Computed values

Q: What does r²SCAN give for Tl2PbI4 (C2/m)?
A: The unit cell volume is 609.5 Å³ and the number of atoms in the cell is 14.

Q: What does PET-OMat-S (machine-learned potential) give for VIr2NiSi4 (P4/mmm)?
A: The unit cell volume (8 atoms) is 101.6 Å³.

Q: What does LDA give for SrCu2PbSb2 (P-3m1)?
A: The unit cell volume is 143.0 Å³ and the number of formula units Z is 1.

Q: What does r²SCAN+SOC give for HfNbRuZn (I4/mmm)?
A: The unit cell volume is 265.5 Å³ and the number of formula units Z is 4.

Task: estimate the GGA-PBEsol result for KNbS3 (Amm2).
Answer: unit cell volume 230.0 Å³ and number of atoms in the cell 10

Task: estimate the HISS result for HfZrSbP (P-6m2).
Answer: unit cell volume 164.5 Å³ and number of formula units Z 2

Q: What does SOGGA11 give for BaCu3 (R-3m)?
A: The unit cell volume (hexagonal axes) is 283.5 Å³, the number of atoms in the cell is 12 and the volume per atom is 23.62 Å³.

Q: What does GGA-PBE give for YSc2Al3N6 (P2/m)?
A: The unit cell volume is 133.5 Å³ and the number of formula units Z is 1.

Task: estimate the r²SCAN result for Ni8AlB2 (C2/m).
Answer: unit cell volume 218.9 Å³ and number of atoms in the cell 22

Task: estimate the GGA-PBEsol result for L11 PtPd (R-3m).
Answer: unit cell volume (hexagonal axes) 88.46 Å³, number of atoms in the cell 6 and volume per atom 14.74 Å³

Task: estimate the PET-MAD-S 1.6 (machine-learned potential) result for ordered HgS0.5Se0.5 (P-4m2).
Answer: unit cell volume (4 atoms) 111.7 Å³

Q: What does MACE-MPA-0 (machine-learned potential) give for Sr2CaMgCd2Sb2As2 (Cm)?
A: The unit cell volume (Z = 2) is 563.2 Å³.